Simulation summary

| compound | space group | case | theory | lowest Γ-point phonon frequency excluding acoustic modes (imaginary reported as negative) [cm^-1] |
|---|---|---|---|---|
| BaGeAs2O8 | C2/m | -0.5% biaxial strain in the (001) plane | SevenNet-l3i5+D3(BJ) (machine-learned potential) | 63.86 |